First-principles data

At the r2SCAN+rVV10 level, Pa₂Se₅Sr [I4/mcm] shows a mean Bader charge (Sr) of 1.56 e, a mean Bader charge (Pa) of 1.97 e and a mean Bader charge (Se) of -1.10 e.
According to r2SCAN meta-GGA, Ba2ZnTaO6 [Fm-3m] has a states at the Fermi level per eV per atom of its element (Ba 5d) of 0.027, a states at the Fermi level per eV per atom of its element (Zn 3d) of 0.21, a states at the Fermi level per eV per atom of its element (Ta 5d) of 0.021 and a states at the Fermi level per eV per atom of its element (O 2p) of 0.76.
According to r2SCAN meta-GGA, CsO₄SiY [P2₁/m] has an electrons per atom (filled shells, O 2p) of 5.1 and a band centre from the valence band top (filled shells, O 2p) of -1.88 eV.
At the r2SCAN meta-GGA level, Sr(AsF6)2 [I-42d] shows an energy above hull of 0.0 meV/atom, a cohesive energy of 3.93 eV/atom and a density of 2.98 g/cm³.
At the DFT (PBEsol) level, Cd4HgS4Se [Imm2] shows a lowest optical phonon at the zone centre (negative if imaginary) of 23.77 cm⁻¹.
According to r2SCAN meta-GGA, GeSiTa₂Ti₂ [P4mm] (shear strain of +1.5% between the [110] and [001] directions) (remark: without LO-TO splitting) has a top optical phonon of 420 cm-1.
According to r2SCAN meta-GGA, CaCl₆Gd₂KO₅Y₃ [Cm] has a calculated band gap of 0.73 eV.
At the r2SCAN meta-GGA level, As₃KO₁₂Sn₂ [R-3c] (remark: has imaginary modes) shows a most imaginary phonon frequency of -87 cm-1, a highest phonon frequency of 1013 cm-1 and a highest longitudinal phonon frequency at gamma of 1013 cm-1.
According to r2SCAN meta-GGA, InNb₄Ta [C2/m] has a field gradient Vzz (Ta) of 19.8 ×10²¹ V/m², a field gradient's asymmetry (Ta) of 0.27, a quadrupole coupling size (Ta) of 1519 MHz, a highest NQR line (Ta) of 323 MHz, a field gradient Vzz (In) of -3.80 ×10²¹ V/m² and a field gradient's asymmetry (In) of 0.44.
According to r2SCAN meta-GGA, Ca₅In₂Sn [I4/mcm] has a unscreened plasma energy of free electrons of 2.13 eV, a least unscreened plasma energy over polarisations of 1.96 eV, a lowest plasmon of 10.72 eV, a plasmonic quality −ε1/ε2 at 633 nm of 0.12, a sunlight absorbed by an opaque piece of 47 % and a daylight through a 10 nm film of 31 %.
At the r2SCAN meta-GGA level, Cu₂In₂MgS₅ [Cm] ((010) plane strained biaxially by +4.5%, remaining dimensions unchanged) (remark: doubtful: the gap is so narrow that the bands may be crossed or inverted) shows a calculated band gap of 0.07 eV.
At the rSCAN level, Mg2HfZrRh2Ga2 [P-4m2] (remark: doubtful: it includes the strain energy of another functional's geometry) shows an energy of mixing from MgHfRhGa and MgZrRhGa in the F-43m structure of -0.581 meV/atom.
According to HSE06+BSE, FNa₃Te [Pm-3m] has a refractive index at 589 nm with excitons of 2.402.
According to r2SCAN meta-GGA, Ir2SnP [P21/c] has a shear modulus of 73.1 GPa, a Young's modulus of 181 GPa, a Poisson ratio of 0.24, a density of 13.1 g/cm³, a hydrostatic bulk modulus of 104 GPa and a universal anisotropy index of 0.67.
According to r2SCAN meta-GGA, Al₂CrCuIr₂Zr₂ [P-4m2] has a field gradient Vzz (Zr) of -1.96 ×10²¹ V/m², a field gradient's asymmetry (Zr) of 0.24, a quadrupole coupling size (Zr) of 8.34 MHz, a highest NQR line (Zr) of 2.47 MHz, a field gradient Vzz (Cr) of -0.69 ×10²¹ V/m² and a field gradient's asymmetry (Cr) of 0.00.
At the HSE06 hybrid DFT level, Ca₂Ga₂O₅ [Ima2] shows a calculated band gap of 4.02 eV.
At the r2SCAN meta-GGA level, SrSiTeO6 [P312] shows a mean on site force constant (Sr) of 108 N/m, a mean on site force constant (Si) of 456 N/m, a mean on site force constant (Te) of 823 N/m and a mean on site force constant (O) of 279 N/m.
According to r2SCAN meta-GGA, AsNaO₅Tc(110) [C2/c] has a surface energy of 0.51 J/m2.
At the HSE12 level, NiTi₂V₃ [R-3m] shows a volume of 13.8 Å³/atom.
According to r2SCAN meta-GGA, CHf₄KN₄ [R-3m] has a plasma frequency of 3.35 eV, a rms Fermi velocity of 7.71 ×10⁵ m/s, a resistivity times mean free path of 33.9 ×10⁻¹⁶ Ω m², a lowest plasma frequency of 0.23 eV, a highest plasma frequency of 4.10 eV and a resistivity times mean free path along best axis of 22.6 ×10⁻¹⁶ Ω m².
According to AM05, Na2HgSiS4 [I-42m] (-4.5% uniaxial strain along [110]) has a lowest optical phonon at the zone centre (negative if imaginary) of 28.90 cm⁻¹.
According to r2SCAN meta-GGA, PdRu₂Y₃ [P4/mmm] has a field gradient Vzz (Ru) of 1.49 ×10²¹ V/m², a field gradient's asymmetry (Ru) of 0.00, a quadrupole coupling size (Ru) of 16.6 MHz, a highest NQR line (Ru) of 4.98 MHz, a field gradient Vzz (Pd) of -5.79 ×10²¹ V/m² and a field gradient's asymmetry (Pd) of 0.00.
According to r2SCAN+rVV10 shifted to the HSE06 gap, Cl₄I₃Nb₃S [P3m1] has a calculated onset above band gap of 0.04 eV, an onset of direct absorption at 10 per μm of 1.71 eV, a direct absorption at 589 nm of 13 per μm and an efficiency of an ideal solar cell 0.5 μm thick by direct absorption of 28.6 %.
At the WC level, AgAlF₆ [R-3] (remark: doubtful: a missing or small moment may come from starting with too little spin, or none) shows an energy of formation of -2.12 eV/atom.
At the r2SCAN meta-GGA level, CoIr₂Rh [I4/mmm] shows a magnetisation of 0.58 T and a spin polarisation at Fermi level of -24 %.
According to r2SCAN meta-GGA, Al₃Hf₂Ta₂ [P6/mmm] has a reflectance (450 nm) of 60 %, a reflectance (550 nm) of 62 %, a reflectance (633 nm) of 62 % and a reflectance (650 nm) of 63 %.
According to r2SCAN meta-GGA, HfS [I4₁md] has a mean Bader charge (Hf) of 1.45 e and a mean Bader charge (S) of -1.45 e.
According to r2SCAN+U+rVV10, BaCl₆CsNi [I-4m2] has an energy of formation of -1.82 eV/atom.
At the HSE06 hybrid DFT level, AcBaPSe [R3m] shows a calculated band gap of 1.59 eV.
At the PET-OMAD-S+D3(BJ) (machine-learned potential) level, BiSb₃Te₆ [Pm] shows a lowest optical phonon at the zone centre (negative if imaginary) of 46.49 cm⁻¹.
According to r2SCAN+rVV10, Br₆K₃Na₂Rb [C2/m] has an electron density of states mass of 0.37 m_e, an effective density of conduction states at 300 K of 5.6e+18 per cm³, a distance to the next conduction band of 1.38 eV, a hole mass of 3.8 m_e, a hole density of states mass of 5.2 m_e and an effective density of valence states at 300 K of 2.9e+20 per cm³.
At the r2SCAN+rVV10 level, Al₉Ba₂Ir₉ [P4/nmm] shows a net moment of 0.00 μB/atom.